With r2SCAN, we obtain for Ni14CuAs (space group #38) a magnetic moment of 0.54 μB per atom.
With OFR2, we obtain for SiSbTe3 (space group #1) (remark: doubtful: it includes the strain energy of another functional's geometry) a formation energy of -0.01 eV per atom.
With r2SCAN+U, we obtain for Ba3Cr2NpO9 (space group #164) a hole mass (in the ab plane) of 3.5 m_e.
Calculations on BaCuP (space group #194) with HSE06 + SOC yield a undoped conductivity over relaxation time (300 K) of 1.9 ×10¹⁸ per Ω m s, a undoped conductivity over relaxation time (600 K) of 5.0 ×10¹⁸ per Ω m s and a undoped conductivity over relaxation time (900 K) of 8.8 ×10¹⁸ per Ω m s.
With r2SCAN, we obtain for the (001) surface of SrLaMgHfO5F (space group P21) a surface ionization energy of 3.96 eV.
With r2SCAN with HSE06's shift, we obtain for amorphous Ge-Se-Si (32 at.% Se and 28 at.% Si, balance Ge) (remark: a learned potential made the glass) a refractive index at 1550 nm of 3.684.
Calculations on Sc4Ir8Al3Si (space group #221) (spin-orbit: if heavy) with Eliashberg theory (on r2SCAN's linear response, with PBEsol's spin-orbit correction) yield a superconducting temperature by isotropic Eliashberg theory in r2SCAN, with any correction for spin-orbit coupling of 0.0 K, a superconducting temperature by anisotropic Eliashberg theory in r2SCAN, with any correction for spin-orbit coupling of 0.0 K, an electron-phonon coupling λ in r2SCAN, with any correction for spin-orbit coupling of 0.20, a logarithmic mean energy of the phonons that couple in r2SCAN, with any correction for spin-orbit coupling of 14.1 meV, a Sommerfeld coefficient γ in r2SCAN, with any correction for spin-orbit coupling of 18.76 mJ/(mol K²) and a product of λ and the phonons' mean square energy of 88 meV².
Calculations on Ba2MgS2Br2 (space group I4/mmm) with r2SCAN+D3(BJ) yield a volume of 28.8 Å³ per atom.